| crystal | space group | theory | remark | result |
|---|---|---|---|---|
| CrVSe4 | P2/m | r2SCAN+rVV10 | - | cell volume V (Z = 1) 125.3 Å³ |
| vanadium niobium oxide (VNbO5) | Pmc21 | MACE-MPA-0+D3(BJ) (machine-learned potential) | doubtful: it relaxed to a cell whose proportions differ from the given one's by over 8% | unit-cell volume 219.0 Å³; number of atoms in the cell 14; volume per atom 15.64 Å³ |
| thallium vanadium selenide (Tl3VSe4) | I-43m | r2SCAN+rVV10 | - | unit cell volume 461.6 Å³; number of atoms in the cell 16; volume per atom 28.85 Å³ |
| NiRuBe2 intermetallic | Fm-3m | r²SCAN | - | cell volume V 154.7 Å³; number of atoms in the cell 16 |
| Ni4SiGe3 | Pmn21 | DFT-LDA | - | unit cell volume 199.0 Å³; number of formula units Z 2 |
| InGaAsSb | R3m | r²SCAN | - | unit cell volume (hexagonal axes) 347.1 Å³; number of formula units Z 3 |
| La8Co3Ru intermetallic | Cm | r²SCAN | - | volume of the unit cell (24 atoms) 790.6 Å³ |
| In7P2As3Sb2 | R3m | GGA-PBEsol | - | unit cell volume (hexagonal axes) 1223 Å³; number of formula units Z 3 |